| Compound | Space group | System | Functional | Remark | Result |
|---|---|---|---|---|---|
| zircon-type hafnium(IV) silicate | - | F–H complex (F_O–Hᵢ) | HSE06 hybrid DFT | the host may rearrange around F_O–H_i(-2); some electrons of F_O–H_i(-4) may be the host's own | transition level (2-/4-) above Ev 6.90 eV; transition level (2-/4-) below Ec 0.34 eV |
| cubic S₄Sc₂Zn | Fd-3m, cubic | Sc vacancy defect (VSc) | r2SCAN with HSE06 band edges | further charges may be stable | transition level (3+/1+) above Ev 0.21 eV; transition level (3+/1+) below Ec 1.36 eV; transition level (1+/3-) above Ev 0.98 eV; transition level (1+/3-) below Ec 0.59 eV |
| Nb9O21(PO4) | I-4 | Mo on Nb's site, site 8g at 0.11 0.22 -0.01 | r2SCAN with HSE06 band edges | further charges may be stable; By its imaginary polar vibration the perfect crystal would distort at 0 K, and these numbers are for the undistorted form | donor level (1+/0) above Ev 2.91 eV |
| alpha-trisilicon tetranitride | - | O substituting for N (ON), 6c site (0.0, 0.69, 0.04) | HSE06 hybrid DFT | - | transition level (1+/1-) above Ev 4.12 eV; transition level (1+/1-) below Ec 2.01 eV |
| beta-PbO | Pbcm | F on O's site | r2SCAN+rVV10 with HSE06 band edges | further charges may be stable | transition level (1+/1-) above Ev 2.92 eV; transition level (1+/1-) below Ec 0.04 eV |
| olivine-type Ca₂Se₄Si | - | interstitial Si (Siᵢ) | DD-RSH-CAM | - | transition level (4+/2+) above Ev 0.80 eV; transition level (4+/2+) below Ec 3.41 eV; transition level (2+/0) above Ev 1.90 eV; transition level (2+/0) below Ec 2.31 eV; acceptor level (0/1-) above Ev 3.00 eV; acceptor level (0/1-) below Ec 1.21 eV |
| monoclinic hafnium(IV) oxide | - | Y–Zr complex (YHf–ZrHf) | HSE06 hybrid DFT | - | donor level (1+/0) above Ev 0.22 eV; donor level (1+/0) below Ec 5.46 eV; acceptor level (0/1-) above Ev 0.46 eV; acceptor level (0/1-) below Ec 5.23 eV |
| orthorhombic AlLu₃O₆ | Cmc2₁, orthorhombic | interstitial H atom (Hᵢ) | DD-RSH-CAM | - | transition level (1+/1-) above Ev 4.59 eV; transition level (1+/1-) below Ec 2.65 eV |
| tetragonal Al₂MgN₄Si | I-42m, tetragonal | C substituting for N (CN) | r2SCAN with HSE06 band edges | - | double donor level (2+/1+) above Ev 0.36 eV; double donor level (2+/1+) below Ec 4.12 eV; donor level (1+/0) above Ev 0.85 eV; donor level (1+/0) below Ec 3.63 eV; acceptor level (0/1-) above Ev 2.52 eV; acceptor level (0/1-) below Ec 1.96 eV |
| monoclinic CuInSSe | Cc, monoclinic | Cu vacancy defect (VCu) | DD-RSH-CAM | - | acceptor level (0/1-) above Ev 0.05 eV; acceptor level (0/1-) below Ec 1.33 eV |
| CuAu-ordered AsGa₂P | - | interstitial H atom (Hᵢ) | HSE06 hybrid DFT | - | transition level (1+/1-) above Ev 1.13 eV; transition level (1+/1-) below Ec 0.76 eV |
| zinc-blende InP | F-43m | Sn on In's site next to a vacancy of In | HSE06 hybrid DFT | Sn_In–v_In(0) can rearrange into a lower defect; Sn_In–v_In can rearrange into a lower defect | acceptor level (0/1-) above Ev 0.46 eV; acceptor level (0/1-) below Ec 0.89 eV |
| orthorhombic Mg₃N₄W | Pmn2₁, orthorhombic | Mg antisite on the W site (MgW) | DD-RSH-CAM | - | triple donor level (3+/2+) above Ev 1.32 eV; triple donor level (3+/2+) below Ec 4.25 eV; double donor level (2+/1+) above Ev 2.30 eV; double donor level (2+/1+) below Ec 3.27 eV; double acceptor level (1-/2-) above Ev 3.15 eV; double acceptor level (1-/2-) below Ec 2.42 eV |
| HgZnS2 | P-4m2 | La on Hg's site | HSE06 hybrid DFT | - | donor level (1+/0) above Ev 1.54 eV; donor level (1+/0) below Ec 0.00 eV |
| tungstenite (tungsten(IV) sulfide) | P6₃/mmc, hexagonal | Na substituting for W (NaW) | DD-RSH-CAM | - | acceptor level (0/1-) above Ev 0.26 eV; acceptor level (0/1-) below Ec 1.35 eV; double acceptor level (1-/2-) above Ev 1.06 eV; double acceptor level (1-/2-) below Ec 0.56 eV |
| anatase (titanium(IV) oxide) | - | interstitial F atom (Fᵢ) | DD-RSH-CAM | - | double donor level (2+/1+) above Ev 1.56 eV; double donor level (2+/1+) below Ec 3.09 eV; transition level (1+/1-) above Ev 3.04 eV; transition level (1+/1-) below Ec 1.61 eV |
| triclinic O₁₂Sc₂Se₄Sr | P-1, triclinic | O vacancy defect (VO), atomic position 2i: 0.15, 0.65, 0.9 | r2SCAN with HSE06 band edges | further charges may be stable | double donor level (2+/1+) above Ev 1.97 eV; double donor level (2+/1+) below Ec 3.66 eV; donor level (1+/0) above Ev 2.49 eV; donor level (1+/0) below Ec 3.14 eV |
| cubic rubidium chloroplatinate | Fm-3m, cubic | Nd substituting for Pt (NdPt) | HSE06 hybrid DFT | 4f levels left out | donor level (1+/0) above Ev 0.65 eV; donor level (1+/0) below Ec 2.51 eV; acceptor level (0/1-) above Ev 0.71 eV; acceptor level (0/1-) below Ec 2.44 eV |
| rhombohedral IGZO | R3m, rhombohedral | As substituting for O (AsO), Wyckoff position 3a (0, 0, 0.36) | DD-RSH-CAM | further charges may be stable | acceptor level (0/1-) above Ev 3.48 eV; acceptor level (0/1-) below Ec 0.99 eV |
| alpha-aluminum(III) oxide | R-3c, rhombohedral | C–Cl complex (CAl–ClO) | PBE0 | C_Al–Cl_O can rearrange into a lower defect | double donor level (2+/1+) above Ev 4.47 eV; donor level (1+/0) above Ev 5.10 eV |
| Ge₃₃.₃₃O₆₆.₆₇ glass | - | Zr substituting for Ge (ZrGe), site-to-site average | HSE06 hybrid DFT | this method failed its lab check; a learned potential made the glass | donor level (1+/0) above Ev 0.47 eV; donor level (1+/0) below Ec 4.75 eV |
| Bi2Mo3O12 | P21/c | Pb on Bi's site, site 4e at 0.09 0.13 0.42 | r2SCAN with HSE06 band edges | further charges may be stable | transition level (1+/1-) above Ev 0.93 eV; transition level (1+/1-) below Ec 2.75 eV |
| orthorhombic AlAs₃Sr₃ | Cmce, orthorhombic | O substituting for As (OAs), at (0, 0.21, 0.4), Wyckoff 8f | HSE06 hybrid DFT | - | transition level (1+/1-) above Ev 1.40 eV; transition level (1+/1-) below Ec 0.19 eV |
| tetragonal CuGaO₃SSr₂ | P4/nmm, tetragonal | Si substituting for Ga (SiGa) | r2SCAN with HSE06 band edges | - | donor level (1+/0) above Ev 2.04 eV; donor level (1+/0) below Ec 0.02 eV |